RbFeAs2O7 [P21/c]
functional: r²SCAN+U
cell volume: 662.2 Å³
number of atoms in the cell: 44
volume per atom: 15.05 Å³

tetragonal InGe2Sb [I-42d]
functional: DFT (PBEsol)
cell volume V: 461.8 Å³
number of formula units Z: 4